Simulation summary

YMoB4 (No. 55) by G0W0@r2SCAN (with r2SCAN's spin-orbit coupling added) -> theoretical G0W0+SOC direct band gap 0.50 eV, theoretical offset of the smallest direct gap above the band gap in G0W0 with SOC 0.10 eV
PON (phosphoryl nitride) (No. 19) by G0W0@r2SCAN -> theoretical G0W0+SOC direct band gap 8.02 eV, theoretical offset of the smallest direct gap above the band gap in G0W0 with SOC 0.00 eV